Task: estimate the r²SCAN+rVV10 result for R-3m PtCoO2(0001) on I4/mmm SnF4(001) (remark: this method failed a lab check: work of separation).
Answer: ideal work of separation (W_sep) 1.35 J/m2

Q: What does r²SCAN+rVV10 give for a Ti2AlC(0001) [P6_3/mmc]/ruthenium diarsenide (010) [Pnnm] stack (remark: this method failed a lab check: work of separation)?
A: The ideal work of separation (W_sep) is 4.43 J/m2.

Task: estimate the r²SCAN+rVV10 result for a PtSn2(110) [Fm-3m]/zinc sulfide (110) [F-43m] stack (remark: this method failed a lab check: work of separation).
Answer: ideal work of separation (W_sep) 0.497 J/m2

Q: What does r²SCAN+rVV10 give for P63/m Nb3S4(10-10) on Pbcn W2C(010)?
A: The ideal work of separation (W_sep) is 2.44 J/m2 and the shortest distance across the interface is 2.16 Å.

Q: What does r²SCAN+rVV10 give for zinc(0001) on top of N-terminated ε-Fe2N-structured ditantalum nitride (0001)?
A: The separation work is 0.960 J/m2, the work of adhesion W_ad (at most 2γ_metal) is 0.957 J/m2 and the interfacial distance is 2.35 Å.

Q: What does r²SCAN+rVV10 give for a barium zirconate (100) [Pm-3m]/germanium dioxide (100) [P4_2/mnm] stack, coincidence cell 2?
A: The ideal work of separation (W_sep) is 0.622 J/m2, the shortest distance across the interface is 2.48 Å and the interface dipole is -0.354 eV.

Task: estimate the r²SCAN+rVV10 result for a rhodium(100) [Fm-3m]/Sr3Ti2O7(001) [I4/mmm] stack (remark: this method failed a lab check: work of separation).
Answer: ideal work of separation (W_sep) 1.43 J/m2

Q: What does r²SCAN+rVV10 give for a dicalcium silicide (001) [Pnma]/hafnium oxide (001) [P4_2/nmc] stack?
A: The ideal work of separation (W_sep) is 1.31 J/m2 and the shortest distance across the interface is 2.33 Å.

Q: What does r²SCAN+rVV10 give for CuPd(110) on W-ended WC(0001) (tungsten carbide structure)?
A: The separation work is 4.51 J/m2, the work of adhesion W_ad (at most 2γ_metal) is 3.90 J/m2, the contact angle (CA) is 0 ° and the interfacial distance is 2.21 Å.

Q: What does r²SCAN+rVV10 give for an InGaP2(100) [P-4m2] [zincblende (110)]/cadmium tin phosphide (110) [I-42d] stack?
A: The ideal work of adhesion is 1.74 J/m2, the minimum film–substrate interatomic distance is 2.35 Å and the interface dipole is 0.19 eV.

Task: estimate the r²SCAN+rVV10 result for a tin disulfide (0001) [P-3m1]/Ge4As2Te7(0001) [R-3m] stack.
Answer: ideal work of separation (W_sep) 0.24 J/m2, shortest distance across the interface 3.57 Å and interface dipole 0.54 eV

Task: estimate the r²SCAN+rVV10 result for an yttrium diboride (11-20) [P6/mmm]/BaNbO3(100) [Pm-3m] stack.
Answer: ideal work of separation (W_sep) 2.03 J/m2, shortest distance across the interface 2.22 Å and work function of YB2 minus that of BaNbO3 0.658 eV